With GGA-PBEsol, we obtain for SnCdSe₂ (space group P4/mmm) a cell volume (4 atoms) of 96.30 Å³ and a volume per atom of 24.07 Å³. With r²SCAN, we obtain for SrAuIn₄ (space group Cmcm) a cell volume (Z = 4) of 615.1 Å³. With r²SCAN, we obtain for MgBeO₂ (space group Pmn2₁) a cell volume of 391.2 Å³ and a number of formula units Z of 12. Calculations on Ba₁₀TiRu₄O₂₀ (space group Fmm2) with r²SCAN yield a cell volume of 2145 Å³ and a number of formula units Z of 4. Calculations on SrCO₃ (space group R3m) with GGA-PBEsol yield a cell volume (hexagonal axes, 15 atoms) of 190.4 Å³. Calculations on Mn₃CoNi₂ (space group P3̄m1) with r²SCAN yield a cell volume of 72.84 Å³ and a number of atoms in the cell of 6. With r2SCAN+rVV10, we obtain for Hf₄TaNb₃O₁₈ (space group P1) a cell volume of 266.2 Å³ and a number of atoms in the cell of 26. With GGA-PBE, we obtain for ErRhPb (space group P6̄2m) a cell volume (9 atoms) of 196.1 Å³. With rigid-ion Morse (force field), we obtain for Ca₂ZrTiO₆ (space group Fm3̄m) a cell volume (40 atoms) of 505.8 Å³ and a volume per atom of 12.64 Å³. With r²SCAN, we obtain for ScAlF6 (space group P312) a cell volume (8 atoms) of 92.00 Å³. Calculations on Li₂Mg₈Ni (space group C2/m) with r²SCAN yield a cell volume of 431.0 Å³ and a number of formula units Z of 2. With GGA-PBEsol, we obtain for rutile WO₂ (space group P4₂/mnm) a cell volume of 65.40 Å³ and a number of formula units Z of 2.